DFT results

compound  symmetry  theory  result
tetragonal Y₂MnPt₉  P4/mmm  r2SCAN  ρλ along the worst axis 17.4 ×10⁻¹⁶ Ω m²; transport spin polarization P_t -5 %
Hf5PdZn4  P4/mmm  r2SCAN  ρλ along the worst axis 73.2 ×10⁻¹⁶ Ω m²
orthorhombic SrYGa₃  Cmcm  r2SCAN  ρλ along the worst axis 62.6 ×10⁻¹⁶ Ω m²
In3Sn2Bi2  Immm  r2SCAN+rVV10  ρλ along the worst axis 12.7 ×10⁻¹⁶ Ω m²
monoclinic CaTa₆C₃S₆  C2/m  r2SCAN  ρλ along the worst axis 833 ×10⁻¹⁶ Ω m²
tetragonal SrTcPH  P4/nmm  r2SCAN  ρλ along the worst axis 213 ×10⁻¹⁶ Ω m²
monoclinic Sc₆SbSe₂S₃  C2/m  r2SCAN  ρλ along the worst axis 35.4 ×10⁻¹⁶ Ω m²
YMg9Pd2  I41/amd  r2SCAN  ρλ along the worst axis 17.5 ×10⁻¹⁶ Ω m²
tetragonal Mg₂HfRh₄Ga  P4/mmm  r2SCAN  ρλ along the worst axis 24.2 ×10⁻¹⁶ Ω m²
Ca8PdAu2  Cm  r2SCAN  ρλ along the worst axis 32.4 ×10⁻¹⁶ Ω m²
tetragonal LaIr₄In₆  I-42m  r2SCAN  ρλ along the worst axis 35.9 ×10⁻¹⁶ Ω m²
Y2NiIrAl4  Amm2  r2SCAN  ρλ along the worst axis 26.6 ×10⁻¹⁶ Ω m²
tetragonal MgIn₅Ga  P4/mmm  r2SCAN  ρλ along the worst axis 10.2 ×10⁻¹⁶ Ω m²
trigonal Y₃ScAl₈  P3m1  r2SCAN  ρλ along the worst axis 16.6 ×10⁻¹⁶ Ω m²
tetragonal PrRh₄B₄  P4₂/nmc  r2SCAN  ρλ along the worst axis 24.0 ×10⁻¹⁶ Ω m²
HfPd7Sb2  I4/mmm  r2SCAN  ρλ along the worst axis 37.3 ×10⁻¹⁶ Ω m²